DFT results

Calculations on Mg4NiAg2 in R-3m with r²SCAN yield an unscreened Drude plasma frequency ħω_p of 5.51 eV, a minimum unscreened ħω_p over polarizations of 4.70 eV, an energy of the lowest-lying plasmon of 10.09 eV, a −Re(ε)/Im(ε) at a wavelength of 633 nm of 0.84, a fraction of incident sunlight absorbed by an opaque specimen of 28 % and a light transmittance τ_v of a 10 nm layer of 27 %. With r²SCAN, we obtain for Rh2AgGe in Fm-3m a ΔE_f of -0.15 eV/atom. With r2SCAN+rVV10, we obtain for CuAu-type NaBi a mass per unit volume of 6.97 g/cm³, a formation energy with respect to competing phases of -53 meV/atom, a cohesive energy (E_coh) of 2.23 eV/atom and a DOS at the Fermi level of 0.34 per eV per atom. In experiments on it, the density is 6.65 g/cm³ (X-ray). Calculations on Ac3AlVS7 in P6_3 with r²SCAN yield a main component V_zz of the EFG tensor at V of -0.39 ×10²¹ V/m², an EFG asymmetry (V) of 0.00, a V quadrupolar coupling constant C_Q (absolute value) of 0.492 MHz and a position of the highest-frequency peak in the vanadium NQR spectrum of 0.105 MHz. Calculations on BaPd2Al3 in Cmcm with r²SCAN yield a Ba 5d partial density of states at the Fermi level per eV per Ba atom of 0.56, a Pd 4d partial density of states at the Fermi level per eV per Pd atom of 0.21 and an Al 3p partial density of states at the Fermi level per eV per Al atom of 0.40. With r2SCAN+D3(BJ), we obtain for Ti6Al2O in Fm-3m a mean atomic volume of 14.7 A^3/atom. With r²SCAN, we obtain for Ga2GeO5 in Cmcm (temp. 300 K) a 50% quantile of the κ_L-weighted phonon frequency distribution of 72 cm^-1 and a 90% quantile of the κ_L-weighted phonon frequency distribution of 294 cm^-1. With r²SCAN, we obtain for SnHg4Se2Te3 in R3m (remark: doubtful) a N(E) within ~0.2 eV of E_F of 0.242 states/eV per atom. With r2SCAN+rVV10, we obtain for PbS2 in Pa-3 a Pb 6s orbital occupancy per atom of 2.0, a normalized first moment of the occupied Pb 6s projected density of states about the VBM of -7.99 eV, a Pb 6p orbital occupancy per atom of 1.5, a S 3p orbital occupancy per atom of 4.4 and a normalized first moment of the occupied S 3p projected density of states about the VBM of -4.06 eV. Calculations on Y4RuCu2In in R-3m with r²SCAN yield an imaginary part of the interband dielectric function at 0.5 eV of 65, an imaginary part of the interband dielectric function at 0.75 eV of 54, an imaginary part of the interband dielectric function at 1 eV of 37, an imaginary part of the interband dielectric function at 1.25 eV of 17, an imaginary part of the interband dielectric function at 1.5 eV of 12 and an imaginary part of the interband dielectric function at 2 eV of 14. With r²SCAN, we obtain for Ca2Ag3Zn4 in Fmmm a real part of the dielectric function at 633 nm of -20 and an imaginary permittivity ε″ at 633 nm of 11. Calculations on GeSb4S7 in P-3m1 with HSE06+D3 yield a magnetic moment per atom of 0.00 Bohr magnetons per atom. With r²SCAN, we obtain for Sc2Zn3Ga4 in Cmce an unscreened Drude plasma frequency ħω_p of 4.02 eV, a minimum unscreened ħω_p over polarizations of 3.52 eV, an energy of the lowest-lying plasmon of 14.13 eV, a −Re(ε)/Im(ε) at a wavelength of 633 nm of 0.21, a fraction of incident sunlight absorbed by an opaque specimen of 36 % and a light transmittance τ_v of a 10 nm layer of 18 %. Calculations on Sr2RuIrIn4 in Amm2 with r²SCAN yield a ρ × λ (worst axis) of 47.9 ×10⁻¹⁶ Ω m². Calculations on Ca3InGa3 in C2/m with r²SCAN yield an intraband plasma frequency of 2.92 eV, a root-mean-square Fermi velocity of 4.20 ×10⁵ m/s, an electrical resistivity times electron MFP of 25.6 ×10⁻¹⁶ Ω m², a minimum unscreened plasma frequency of 2.46 eV, a maximum Drude plasma frequency of 3.60 eV and a ρλ product along the best axis of 17.2 ×10⁻¹⁶ Ω m². Calculations on Ba2GdInSe5 in Cmc2_1 with revPBE+D3 (remark: in its own antiferromagnetic order) yield a magnetic moment per atom of 0.00 Bohr magnetons per atom.